{"formula": "K4NiO4", "sg": "P42/nmc, No. 137", "xc": "hybrid DFT (HSE06)", "E_g^HSE06 [eV]": 1.92}
{"formula": "TiNi2ZnSb2", "sg": "R3m, No. 160", "xc": "hybrid DFT (HSE06)", "E_g^HSE06 [eV]": 0.09}